First-principles data

Q: What does PET-MAD-S 1.6 (machine-learned potential) give for ScInN2 [C2/m]?
A: The unit-cell volume is 191.1 Å³ and the number of formula units Z is 4.

Task: estimate the PET-OMat-S (machine-learned potential) result for CrIr3 [Pm-3m].
Answer: unit cell volume (4 atoms) 55.65 Å³

Task: estimate the MACE-MPA-0 (machine-learned potential) result for TaSi$_5$C$_6$ [P3m1].
Answer: unit-cell volume 134.3 Å³ and number of atoms in the cell 12

Task: estimate the SevenNet-l3i5 (machine-learned potential) result for Cs2Ga2SeTe3 [C2].
Answer: unit-cell volume 638.3 Å³ and number of formula units Z 2

Q: What does r2SCAN give for Y2FeGe4 [Amm2]?
A: The unit-cell volume (14 atoms) is 275.4 Å³.

Task: estimate the r2SCAN result for Al$_3$CuSc$_3$Si$_2$ [P-62m].
Answer: unit cell volume 150.5 Å³, number of formula units Z 1 and volume per atom 16.72 Å³

Task: estimate the PBEsol result for Ti$_2$CuRh [P4/mmm].
Answer: conventional cell volume (4 atoms) 56.73 Å³

Q: What does r2SCAN give for GaIn$_6$P$_5$As$_2$ [I4mm]?
A: The unit cell volume is 592.7 Å³ and the number of atoms in the cell is 28.

Q: What does r2SCAN give for Pr$_3$Li$_4$Ge$_4$ [Immm]?
A: The volume of the unit cell is 455.2 Å³ and the number of atoms in the cell is 22.

Q: What does rSCAN give for CaRb$_2$Cl$_2$I$_2$ [I4/mmm]?
A: The cell volume V (14 atoms) is 535.6 Å³.

Task: estimate the r2SCAN+U+rVV10 result for TiSbCO5 [C2/m].
Answer: cell volume 416.0 Å³ and number of formula units Z 4

Q: What does r2SCAN+rVV10 give for BiIn$_2$Au [P-3m1]?
A: The unit cell volume (Z = 6) is 628.6 Å³.

Task: estimate the PW91 result for Sr2ZrTiO6 [P4/mbm].
Answer: unit cell volume (20 atoms) 263.2 Å³

Q: What does r2SCAN give for Nb$_3$TiLi$_2$N$_6$ [Pmm2]?
A: The unit cell volume is 118.3 Å³, the number of formula units Z is 1 and the volume per atom is 9.860 Å³.

Q: What does PBEsol give for Cu$_{13}$Pt$_2$ [P-1]?
A: The cell volume (Z = 1) is 178.5 Å³ and the volume per atom is 11.90 Å³.

Task: estimate the rev-vdW-DF2 result for TbLaSbS [R3m].
Answer: cell volume (hexagonal axes, Z = 3) 326.8 Å³

Task: estimate the PET-OMat-S (machine-learned potential) result for MnP-type NiGe.
Answer: unit cell volume (8 atoms) 109.1 Å³

Task: estimate the r2SCAN+SOC result for Al$_3$Cu$_2$Ti [Pm].
Answer: unit cell volume (6 atoms) 84.99 Å³

Task: estimate the MACE-MPA-0 (machine-learned potential) result for B-phase VO$_2$.
Answer: unit cell volume 289.0 Å³ and number of formula units Z 8

Task: estimate the SCAN+rVV10 result for SnB$_2$O$_3$Cl$_2$ [P31m].
Answer: unit cell volume 103.9 Å³, number of formula units Z 1 and volume per atom 12.98 Å³

Q: What does r2SCAN+D3(BJ) give for Ga$_2$SeS [R3m]?
A: The unit cell volume (hexagonal axes) is 275.2 Å³ and the number of atoms in the cell is 12.

Q: What does r2SCAN+rVV10 give for Sc$_2$B$_2$C [R-3m]?
A: The cell volume V (hexagonal axes) is 168.2 Å³, the number of atoms in the cell is 15 and the volume per atom is 11.21 Å³.

Q: What does PBEsol give for CuNiRuTa [P-1]?
A: The cell volume V is 52.09 Å³ and the number of atoms in the cell is 4.

Task: estimate the PBE+D3(BJ) result for 1T-SnSe2 [P-3m1].
Answer: unit-cell volume (3 atoms) 76.79 Å³

Q: What does optB88-vdW give for RhNb$_2$Si$_2$ [P4/mbm]?
A: The volume of the conventional unit cell is 152.7 Å³, the number of atoms in the cell is 10 and the volume per atom is 15.27 Å³.

Task: estimate the r2SCAN result for Zn$_2$Nb$_4$C [Fd-3m].
Answer: unit-cell volume 1673 Å³ and number of formula units Z 16

Q: What does PBE give for zinc blende InAs?
A: The unit cell volume is 235.8 Å³ and the number of atoms in the cell is 8.

Task: estimate the r2SCAN result for In$_2$CO [R-3m].
Answer: volume of the unit cell (hexagonal axes) 354.5 Å³ and number of formula units Z 6

Task: estimate the r2SCAN result for ZnCu$_2$SbSe$_4$ [I-42m].
Answer: conventional cell volume (Z = 2) 379.7 Å³

Task: estimate the AM05 result for WC-type NbN.
Answer: unit cell volume 21.19 Å³ and number of formula units Z 1

Q: What does r2SCAN+rVV10 give for BiGeS$_4$ [P2$_1$/c]?
A: The volume of the conventional unit cell (24 atoms) is 583.2 Å³.

Q: What does PET-OMAD-S (machine-learned potential) give for LaRbO$_2$ [R-3m]?
A: The unit-cell volume (hexagonal axes) is 230.5 Å³ and the number of formula units Z is 3.